B2 MgLa (Pm-3m, no. 221) was studied in MACE-MPA-0 (machine-learned potential), where its unit-cell volume (2 atoms) equals 62.32 Å³.
Within SevenNet-0+D3(BJ) (machine-learned potential), monoclinic Lu4AlNbO10 (Cc, no. 9) is found to have a volume of the conventional unit cell (Z = 4) of 884.6 Å³.
tetragonal Na2CdSnTe4 (I-42m, no. 121) was studied in HSE06+D3, where its unit-cell volume (Z = 2) equals 573.3 Å³ and its volume per atom equals 35.83 Å³.
cubic Ta4GeC3 (P-43m, no. 215) was studied in DFT (r2SCAN), where its conventional cell volume equals 129.0 Å³, its number of atoms in the cell equals 8 and its volume per atom equals 16.13 Å³.
Within r²SCAN+D3(BJ), CuSe (P4/nmm) is found to have a unit-cell volume (Z = 2) of 74.45 Å³.
Within r²SCAN+D4, monoclinic Pb2O3 (lead sesquioxide) (P2_1/c, no. 14) is found to have a cell volume (Z = 4) of 309.2 Å³.
triclinic AuGa8Br8Cl7 (P1, no. 1) was studied in rev-vdW-DF2, where its volume of the unit cell equals 691.2 Å³ and its number of formula units Z equals 1.
Within DFT (LDA), orthorhombic TaO2 (tantalum dioxide) (Fmm2, no. 42) is found to have a unit cell volume of 142.5 Å³, a number of formula units Z of 4 and a volume per atom of 11.87 Å³.
cubic HfTa (Pm-3m, no. 221) was studied in MACE-MPA-0 (machine-learned potential), where its unit cell volume (2 atoms) equals 40.66 Å³.
Within DFT (r2SCAN), hexagonal LaMgCu2 (P6_3/mmc, no. 194) is found to have a unit cell volume (Z = 2) of 166.6 Å³.
Within DFT (r2SCAN), CaNbBO (Cmcm) is found to have a cell volume V of 204.0 Å³ and a number of atoms in the cell of 16.
tetragonal CaCo2Ge2 (P4/nmm, no. 129) was studied in DFT (r2SCAN), where its volume of the conventional unit cell (Z = 2) equals 160.5 Å³ and its volume per atom equals 16.05 Å³.
Within DFT (r2SCAN), orthorhombic Cu2AsSe2S (Cmc2_1, no. 36) is found to have a unit-cell volume (Z = 4) of 528.7 Å³ and a volume per atom of 22.03 Å³.
Within DFT (LDA), tetragonal RhNiAl2 (P4/mmm, no. 123) is found to have a unit cell volume (4 atoms) of 48.75 Å³ and a volume per atom of 12.19 Å³.
Within DFT (PBE), trigonal Cd2HgTe3 (P3m1, no. 156) is found to have a volume of the conventional unit cell (6 atoms) of 216.9 Å³.
Within DFT (r2SCAN), cubic Ga27As26N (F-43m, no. 216) is found to have a cell volume (216 atoms) of 4802 Å³.
rhombohedral HgB2SnO6 (R-3, no. 148) was studied in SCAN+rVV10, where its volume of the conventional unit cell (hexagonal axes) equals 328.4 Å³, its number of atoms in the cell equals 30 and its volume per atom equals 10.95 Å³.
hexagonal YRhP (P6_3/mmc, no. 194) was studied in DFT (PBE), where its volume of the conventional unit cell equals 112.3 Å³ and its number of formula units Z equals 2.
Within MACE-MPA-0 (machine-learned potential), orthorhombic Fe2Au5Si (Pbam, no. 55) (remark: not the ground state; doubtful: it relaxed to a cell whose proportions differ from the given one's by over 8%) is found to have a volume of the unit cell (16 atoms) of 263.3 Å³.
Within DFT (r2SCAN), rhombohedral Ta4V9 (R-3m, no. 166) is found to have a cell volume (hexagonal axes, Z = 3) of 583.0 Å³.
tetragonal Rh2FeGa (P4/mmm, no. 123) was studied in r²SCAN+rVV10, where its cell volume (4 atoms) equals 53.12 Å³ and its volume per atom equals 13.28 Å³.
Within PBE+D3, β-silver bismuth selenide is found to have a volume of the conventional unit cell (hexagonal axes, Z = 3) of 294.3 Å³.
PTe (I4/mmm) was studied in DFT (r2SCAN), where its volume of the conventional unit cell (8 atoms) equals 203.4 Å³ and its volume per atom equals 25.43 Å³.
Within SCAN+rVV10, tetragonal CaYTiPt2 (I-4m2, no. 119) is found to have a volume of the unit cell of 223.8 Å³ and a number of formula units Z of 2.
hexagonal Ba4Mo14N21 (P-6, no. 174) was studied in DFT (r2SCAN), where its conventional cell volume equals 481.3 Å³, its number of atoms in the cell equals 39 and its volume per atom equals 12.34 Å³.
monoclinic PtSi2P4 (P2/m, no. 10) was studied in r²SCAN+rVV10, where its unit cell volume equals 264.7 Å³, its number of formula units Z equals 2 and its volume per atom equals 18.91 Å³.
Na5Fe4O8 (P-4) was studied in DFT (r2SCAN), where its unit cell volume equals 225.4 Å³ and its number of formula units Z equals 1.
monoclinic Nd2(XeF2)5(AsF6)6 (C2/m, no. 12) was studied in r²SCAN+rVV10, where its unit cell volume (118 atoms) equals 1930 Å³ and its volume per atom equals 16.36 Å³.
Within DFT (r2SCAN), hexagonal Gd2PdP2 (P6_3/mmc, no. 194) is found to have a unit cell volume of 210.8 Å³ and a number of atoms in the cell of 10.
triclinic NaCuHgSnSSe3 (P1, no. 1) was studied in hybrid DFT (HSE06), where its volume of the conventional unit cell equals 213.4 Å³ and its number of atoms in the cell equals 8.
Within DFT (PBE), cubic In4PN3 (P-43m, no. 215) is found to have a unit-cell volume of 147.1 Å³ and a number of atoms in the cell of 8.
cubic rubidium lead triiodide (Pm-3m, no. 221) was studied in DFT (r2SCAN), where its unit cell volume (Z = 1) equals 254.2 Å³ and its volume per atom equals 50.84 Å³.